DFT results

InAl₃AsSb₃ [R3m] by DFT-PBEsol -> unit cell volume (hexagonal axes, 24 atoms) 693.2 Å³
intermetallic FeRu₃Ir₄ [Cmmm] by DFT-PBE -> unit cell volume (16 atoms) 222.6 Å³, volume per atom 13.91 Å³
In₄AuSb₂As₃ [Imm2] by DFT-PBEsol -> unit cell volume 591.8 Å³, number of formula units Z 2, volume per atom 29.59 Å³
CaYPTe [R3m] by HSE12 -> unit cell volume (hexagonal axes, Z = 3) 326.7 Å³, volume per atom 27.23 Å³
intermetallic CuAuSn [I4/mmm] by PET-OMat-S (machine-learned potential) -> unit cell volume (12 atoms) 224.6 Å³
Ru2Si3 [Pca21] by DFT-r2SCAN -> unit cell volume (Z = 4) 273.8 Å³
Sc₃Se₂S [Cmcm] by vdW-DF-C09 -> unit cell volume 461.6 Å³, number of formula units Z 4
ordered Hf₀.₂Ti₀.₈N [Immm] by PET-MAD-S 1.6 (machine-learned potential) -> unit cell volume 200.4 Å³, number of atoms in the cell 20
gold tin arsenide (AuSnAs) [P3m1] by DFT-PBEsol -> unit cell volume 64.23 Å³, number of formula units Z 1, volume per atom 21.41 Å³
sodium aluminum silicide (NaAlSi) [F4̄3m] by DFT-r2SCAN -> unit cell volume 244.6 Å³, number of atoms in the cell 12, volume per atom 20.38 Å³
aluminum phosphide (AlP) [Pm3̄n] by DFT-r2SCAN -> unit cell volume 303.6 Å³, number of atoms in the cell 12, volume per atom 25.30 Å³
CdSn₃At₈ [Pm] by r2SCAN+rVV10 -> unit cell volume (12 atoms) 502.1 Å³, volume per atom 41.84 Å³
magnesium cobalt lead germanide (Mg₁₆Co₁₅PbGe₁₆) [I4̄2m] by DFT-r2SCAN -> unit cell volume 1516 Å³, number of atoms in the cell 96, volume per atom 15.79 Å³
cesium copper phosphide (Cs₂CuP) [Cmcm] by DFT-r2SCAN -> unit cell volume (Z = 4) 528.2 Å³
intermetallic NiZnAl₄ [I4₁/amd] by DFT-r2SCAN -> unit cell volume 384.0 Å³, number of atoms in the cell 24, volume per atom 16.00 Å³
intermetallic CoPt [Pmma] by DFT-r2SCAN -> unit cell volume 53.44 Å³, number of formula units Z 2, volume per atom 13.36 Å³